Simulation summary

## GeSn2N4 (Pm)
DFT-PBEsol results
volume of the conventional unit cell (Z = 2): 207.8 Å³

## Rb4SnPbAs4 (I222)
DFT-PBEsol results
conventional cell volume: 732.5 Å³
number of atoms in the cell: 20
volume per atom: 36.63 Å³

## defect chalcopyrite CdIn₂Te₄ (No. 82)
PET-OMAD-S (machine-learned potential) results
volume of the unit cell: 481.9 Å³
number of atoms in the cell: 14

## Cs₂HgO₂ (No. 139)
CHGNet 0.3.0+D3(BJ) (machine-learned potential) results
cell volume V: 280.8 Å³
number of atoms in the cell: 10

## fcc Cu
DFT (LDA) results
unit cell volume: 44.40 Å³
number of atoms in the cell: 4

## Sc₂InGaN₄ (No. 47)
DFT-PBEsol results
volume of the conventional unit cell: 89.38 Å³
number of formula units Z: 1

## SrCoRhO₄ (No. 62)
DFT-r2SCAN results
unit cell volume: 301.3 Å³
number of formula units Z: 4

## SeF₄ (No. 4)
HSE06+D3(BJ) results
remark: doubtful: this method may have relaxed the cell to another structure than the given one
cell volume V (Z = 2): 169.7 Å³
volume per atom: 16.97 Å³

## ordered CdSe₀.₅S₀.₂₅Te₀.₂₅ (No. 65)
DFT (LDA) results
unit cell volume: 350.9 Å³
number of atoms in the cell: 16

## CaPtSi₂ (No. 194)
r²SCAN+rVV10 results
unit cell volume: 146.8 Å³
number of formula units Z: 2

## antifluorite Mg₂Si
DFT-r2SCAN results
volume of the unit cell (12 atoms): 253.4 Å³
volume per atom: 21.12 Å³

## CuCdHgAs₂O₈ (No. 1)
DFT-PBEsol results
volume of the unit cell (13 atoms): 180.4 Å³

## tetragonal perovskite SrZrO₃
rigid-ion Morse (force field) results
volume of the unit cell: 282.4 Å³
number of atoms in the cell: 20
volume per atom: 14.12 Å³

## BaSrTiSnO6 (Pmmm)
LDA+U results
volume of the unit cell (10 atoms): 128.1 Å³

## V₂CrH₆ (No. 71)
DFT-r2SCAN results
unit cell volume (18 atoms): 117.2 Å³

## ordered CsCaP₀.₅As₀.₅ (No. 119)
DFT-HSE06 results
volume of the unit cell: 1738 Å³
number of atoms in the cell: 48

## RbLi₂YF₆ (No. 11)
DFT-r2SCAN results
volume of the conventional unit cell (20 atoms): 248.4 Å³
volume per atom: 12.42 Å³

## Au3Cu3In2Sn (P3m1)
DFT (LDA) results
remark: doubtful: it relaxed to a cell whose proportions differ from the given one's by over 8%
cell volume V: 154.4 Å³
number of formula units Z: 1

## TaNiRh (No. 107)
DFT-r2SCAN results
volume of the unit cell (6 atoms): 84.36 Å³

## Cu₂InGaTe₄ (No. 82)
DFT-r2SCAN results
cell volume V: 461.0 Å³
number of formula units Z: 2

## In₂GaAl₃N₆ (No. 8)
PET-OMat-S (machine-learned potential) results
unit cell volume (Z = 2): 298.7 Å³
volume per atom: 12.45 Å³

## GdTl₃ (No. 221)
DFT-r2SCAN results
cell volume (Z = 1): 107.2 Å³

## Ag3PbGe4P6 (Fmm2)
DFT-r2SCAN results
unit cell volume (112 atoms): 2314 Å³

## Mo₂CGe (No. 194)
DFT-PBEsol results
volume of the conventional unit cell (Z = 2): 104.3 Å³